Computed values

1. MoS₂ with Nb impurities at 10^20.32 cm⁻³, grown at 1100 °C under conditions corresponding to 0.85 on a scale from anion-poor (0) to anion-rich (1): VASP (PBEsol) (remark: an upper limit) common logarithm of the compensating charge per cubic centimetre 12